DFT results

Mg₂Pt₉Zn (P4/mmm, #123) by r2SCAN -> volume of the unit cell (Z = 1) 180.4 Å³, volume per atom 15.03 Å³
VMo2 (Cmcm) by PET-MAD-S 1.6 (machine-learned potential) -> unit cell volume (Z = 4) 178.5 Å³
Al2ScInN4 (P4mm) by PET-OMAD-S (machine-learned potential) -> conventional cell volume 82.18 Å³, number of atoms in the cell 8
TiTaO₄ (P4̄m2, #115) by PBE -> conventional cell volume 63.17 Å³, number of formula units Z 1
MgO₃ (Aea2, #41) by PBEsol -> unit-cell volume 149.4 Å³, number of atoms in the cell 16
Al₂NP (R3m, #160) by PBEsol+D3(BJ) -> unit-cell volume (hexagonal axes, 12 atoms) 174.8 Å³
FeB-type LaSi by OFR2 (remark: doubtful: the cell isn't fully relaxed) -> unit cell volume 202.0 Å³, number of formula units Z 4, volume per atom 25.25 Å³
V₃RuN (Pm3̄m, #221) by PET-MAD-S 1.6 (machine-learned potential) -> volume of the unit cell 58.83 Å³, number of formula units Z 1
AlPS₄ (I222, #23) by r2SCAN+rVV10 -> unit cell volume 292.9 Å³, number of formula units Z 2
HfTiN₂S (I4mm, #107) by HSE06 -> unit-cell volume (Z = 2) 182.1 Å³, volume per atom 18.21 Å³
epsilon-Ag₃Sn by r2SCAN -> cell volume 150.8 Å³, number of formula units Z 2
Mg2RhH5 (P4/nmm) by r2SCAN -> cell volume (Z = 2) 142.6 Å³
Zn₂CdS₃ (Cmc2₁, #36) by SevenNet-0 (machine-learned potential) -> unit-cell volume (24 atoms) 529.0 Å³
Ba23Sr8PdO32 (P4/mmm) by r2SCAN0 -> unit cell volume (Z = 1) 1265 Å³
Pd4AuS (C2/c) by r2SCAN -> volume of the unit cell (24 atoms) 383.5 Å³, volume per atom 15.98 Å³
YZr₂N₃ (P3̄m1, #164) by optB88-vdW -> conventional cell volume (6 atoms) 77.41 Å³